Calculated properties

According to r2SCAN, ScCuAgF6 [C2/c, #15] (300 K) has a cubic forces at classical thermal displacements percent of harmonic of 24, a four phonon percent of heat carrying phonons scattering of 21 and a tunnelling percent of conductivity of 40.

According to r²SCAN+rVV10, MnCr2Se6 [C2/m] (at 300 K) has a cubic forces at classical thermal displacements percent of harmonic of 19, a four phonon percent of heat carrying phonons scattering of 6 and a tunnelling percent of conductivity of 2.

According to r2SCAN, Rb2CaP2O6 [R-3m] (at 300 K) has a cubic forces at classical thermal displacements percent of harmonic of 15, a four phonon percent of heat carrying phonons scattering of 24 and a tunnelling percent of conductivity of 10.

At the r²SCAN+U level, FeNi2SbO6 [R3, #146] (300 K) shows a cubic forces at classical thermal displacements percent of harmonic of 15, a four phonon percent of heat carrying phonons scattering of 3 and a tunnelling percent of conductivity of 2.

According to r²SCAN+rVV10, CuBiO2 [P21/m, #11] (600 K) has a cubic forces at classical thermal displacements percent of harmonic of 27, a four phonon percent of heat carrying phonons scattering of 16 and a tunnelling percent of conductivity of 12.

According to r²SCAN+rVV10, Cr2S2IBr [Pmm2] (at 300 K) has a cubic forces at classical thermal displacements percent of harmonic of 16, a four phonon percent of heat carrying phonons scattering of 11 and a tunnelling percent of conductivity of 1.

According to r²SCAN+U, CrSc3O6 [R-3, #148] (300 K) has a cubic forces at classical thermal displacements percent of harmonic of 13, a four phonon percent of heat carrying phonons scattering of 2 and a tunnelling percent of conductivity of 4.

At the r2SCAN level, Ga2MgGeN4 [I-42m, #121] (600 K) shows a cubic forces at classical thermal displacements percent of harmonic of 20, a four phonon percent of heat carrying phonons scattering of 6 and a tunnelling percent of conductivity of 1.

At the r2SCAN level, Ca6SeS5 [C2/m, #12] (600 K) shows a cubic forces at classical thermal displacements percent of harmonic of 25 and a four phonon percent of heat carrying phonons scattering of 15.

According to r²SCAN+U, Rh3FeZn2O8 [R-3m, #166] (300 K) has a cubic forces at classical thermal displacements percent of harmonic of 15, a four phonon percent of heat carrying phonons scattering of 5 and a tunnelling percent of conductivity of 1.

According to r²SCAN+rVV10, ilmenite-type TlSbO3 [R-3] (at 300 K) has a cubic forces at classical thermal displacements percent of harmonic of 14, a four phonon percent of heat carrying phonons scattering of 8 and a tunnelling percent of conductivity of 4.

At the r²SCAN+U level, NiZnCaF6 [P42nm, #102] (300 K) shows a cubic forces at classical thermal displacements percent of harmonic of 22, a four phonon percent of heat carrying phonons scattering of 15 and a tunnelling percent of conductivity of 18.